Simulation summary

ScZrP2 (space group R-3m, #166) by PET-OMAD-S (machine-learned potential) -> conventional cell volume (hexagonal axes) 214.9 Å³, number of formula units Z 3
Ag2Nb(S2)(P2S6) (space group Pnma, #62) by PBEsol -> conventional cell volume (Z = 8) 2150 Å³
Ba4LaMn3O12 (space group R-3m, #166) by r2SCAN+U -> conventional cell volume (hexagonal axes) 874.8 Å³, number of atoms in the cell 60
orthorhombic ruthenium diboride by PBEsol -> conventional cell volume 53.07 Å³, number of atoms in the cell 6
Mo3Nb3Al2C4 (space group P-3m1, #164) by PET-MAD-S 1.6 (machine-learned potential) -> conventional cell volume 155.7 Å³, number of formula units Z 1
IrAg2Cu3 (space group P2/m) by BLYP -> conventional cell volume 90.69 Å³, number of formula units Z 1, volume per atom 15.11 Å³
RbSrCl3 (space group P4/mbm, #127) by PBEsol -> conventional cell volume 329.0 Å³, number of atoms in the cell 10
Hg2TeSe (space group Pmn2_1, #31) by PET-OMat-S+D3(BJ) (machine-learned potential) -> conventional cell volume 237.1 Å³, number of atoms in the cell 8
Ba2MnZnO2SeS (space group P3m1) by HSE06 -> conventional cell volume 365.6 Å³, number of formula units Z 2, volume per atom 22.85 Å³
SrPtGa2 (space group R-3m, #166) by BEEF-vdW -> conventional cell volume (hexagonal axes, 12 atoms) 276.8 Å³
Ti2Mo (space group P-3m1, #164) by PET-MAD-S 1.6 (machine-learned potential) -> conventional cell volume 49.17 Å³, number of formula units Z 1, volume per atom 16.39 Å³
GdZnSi3 (space group Cmmm) by r2SCAN+rVV10 -> conventional cell volume (Z = 4) 364.4 Å³, volume per atom 18.22 Å³
Li3NbS2Se2 (space group Cmm2, #35) by PET-OMat-S (machine-learned potential) -> conventional cell volume (Z = 2) 473.5 Å³
TaRh2Ni (space group P4/mmm, #123) by PBEsol -> conventional cell volume 54.09 Å³, number of atoms in the cell 4
trigonal elemental selenium by r2SCAN -> conventional cell volume (3 atoms) 87.81 Å³, volume per atom 29.27 Å³
KLiO2 (space group Cmme, #67) by r2SCAN+rVV10 -> conventional cell volume 195.8 Å³, number of atoms in the cell 16, volume per atom 12.24 Å³